Simulation summary

According to r2SCAN meta-GGA, Sr3Zn2Sn4 (space group C2/m) has an E_hull of 38 meV atom⁻¹, an E_coh of 2.95 eV per atom, a N(E_F) of 0.20 per eV per atom, a band value of the electronic specific heat coefficient of 4.23 mJ/(mol K²), a density ρ of 5.65 g cm⁻³ and a ΔH_f (incl. SOC) of -0.577 eV per atom.